Calculated properties

compound  symmetry  functional  cell volume [Å³]  number of formula units Z
Cl$_{2}$Cs$_{2}$F$_{3}$Zn  Cmmm, #65  SevenNet-l3i5 (machine-learned potential)  392.7  2
CuS$_{2}$Y  P3m1, #156  r2SCANh  81.40  1